SnZnMgO$_4$ in #8 by MACE-MPA-0+D3(BJ) (machine-learned potential) => lowest ω$_{opt}$(Γ) (< 0 if imaginary) 89.32 cm⁻¹
CuGd$_3$O$_6$ in #2 by r2SCAN+DMFT at 600 K => share of the density of states projected onto magnetic ions at the poorer gap edge in dynamical mean-field theory (0 if there is no gap or a wide band sets it) 0.00 %
GeSi in #12 by r2SCAN => electron effective mass for density of states calculations 0.54 m₀, effective conduction band density of states (300 K) 9.8e+18 per cm³, energy difference between the first and second conduction bands 0.11 eV, hole effective mass 0.25 m₀, density-of-states mass m$_d$* for holes 0.43 m₀, N$_v$ at 300 K 7e+18 per cm³
Sn$_2$InPdBa in #107 by r2SCAN => density of electronic states g(E) within roughly 0.2 eV on either side of the Fermi level 0.359 states/eV per atom, direction-averaged Drude plasma frequency 3.983 eV, unscreened plasma energy in the basal plane 3.924 eV, c-axis Drude plasma frequency 4.099 eV, orientationally averaged ρλ figure of merit 23.76 10⁻¹⁶ Ω m², ρλ figure of merit for basal-plane transport 24.43 10⁻¹⁶ Ω m²
PbPt(PO4)2 in C2/m by r2SCAN shifted to the HSE06 gap => direct optical absorption onset E$_{onset}$ at 1 μm⁻¹ 3.47 eV, theoretical optical absorption onset relative to E$_g$ 0.18 eV, direct optical absorption onset E$_{onset}$ at 10 μm⁻¹ 4.56 eV, direct-transition absorption coefficient α(589 nm) 0.00 per μm, theoretical maximum power conversion efficiency of a 0.5 μm thick solar cell from direct absorption 1.1 %
AgPS in #62, point defect As$_\text{S}$ by HSE06 => (0/+1) charge transition level above the VBM 0.10 eV, (0/+1) charge transition level below the CBM 0.79 eV, (−1/0) charge transition level above the VBM 0.74 eV, (−1/0) charge transition level below the CBM 0.15 eV
SnAl$_3$V$_{12}$ in #47 by r2SCAN => V$_{zz}$ at the Sn nucleus 2.21 ×10²¹ V/m², EFG asymmetry parameter η at the Sn site 0.37
LaScGe in I4/mmm by r2SCAN => volume magnetization μ$_{0M}$ 0.15 T, spin polarisation P(E$_F$) 61 %